Simulation summary

formula, space group, theory, result
TaNb2CuAl7, Cm, PBEsol, unit cell volume (22 atoms) 343.5 Å³
HfZrN2, P-3m1, AM05, unit cell volume 92.18 Å³; number of formula units Z 2